compound  symmetry  method  result
VCoSi (vanadium cobalt silicide)  Amm2  PET-MAD-S 1.6 (machine-learned potential)  volume of the unit cell 276.3 Å³; number of formula units Z 8; volume per atom 11.51 Å³
Sc2V2Ge2C  I4/mmm  r²SCAN  unit cell volume (14 atoms) 221.2 Å³
SrBi2S4 (strontium bismuth sulfide)  R-3m  r2SCAN+rVV10  cell volume V (hexagonal axes, Z = 3) 556.9 Å³
GdAu4Al8Si (gadolinium gold aluminum silicide)  I4/mmm  PBE+U  cell volume 1049 Å³; number of formula units Z 4
BiSc4Se3 (bismuth scandium selenide)  Pmmm  r2SCAN+rVV10  unit-cell volume 174.7 Å³; number of atoms in the cell 8
Rb3TlCl6 (rubidium thallium chloride)  P2_1/c  r2SCAN+rVV10  unit cell volume 1225 Å³; number of atoms in the cell 40
CuAl4MnSe8 (copper aluminum manganese selenide)  R3m  PET-OMat-S (machine-learned potential)  conventional cell volume (hexagonal axes, Z = 3) 898.1 Å³
AgCu2Br4 (silver copper bromide)  I-4  r²SCAN  volume of the conventional unit cell 377.0 Å³; number of atoms in the cell 14
Mg2Co5B4  Pbam  r²SCAN  unit cell volume (Z = 2) 206.4 Å³
Rb2BaCa2ThO6  C2/m  HSEsol  conventional cell volume 413.3 Å³; number of formula units Z 2; volume per atom 17.22 Å³
RaCuP  P63/mmc  r2SCAN+rVV10  volume of the conventional unit cell (Z = 2) 146.6 Å³
Al8Mo11ReN24 (aluminum molybdenum rhenium nitride)  Pmm2  r²SCAN  unit cell volume 425.0 Å³; number of atoms in the cell 44
PtNi7Ge4 (platinum nickel germanide)  P-3m1  HSE  unit-cell volume (12 atoms) 142.7 Å³
AuIrSe2 (gold iridium selenide)  R-3m  N12  unit cell volume (hexagonal axes) 263.6 Å³; number of formula units Z 3
Ca4O3F2  C2/m  r2SCAN+D4  unit cell volume 272.9 Å³; number of atoms in the cell 18; volume per atom 15.16 Å³
GaTa3N6  Pna21  r²SCAN  cell volume 468.8 Å³; number of formula units Z 4